triclinic As2 Lu4 O9 (P1, #1) / r2SCANh / unit cell volume 238.4 Å³ / number of formula units Z 1
Sc2CdGeO5 (P3m1) / r2SCAN+rVV10 / unit cell volume 115.5 Å³ / number of formula units Z 1 / volume per atom 12.83 Å³
orthorhombic Ag2 Ge1 Mg1 Te4 (Ama2, #40) / r2SCAN meta-GGA / cell volume V (Z = 4) 1021 Å³
monoclinic Bi2 Cd1 S4 (C2/m, #12) / MACE-MPA-0 (machine-learned potential) / unit-cell volume (28 atoms) 714.6 Å³ / volume per atom 25.52 Å³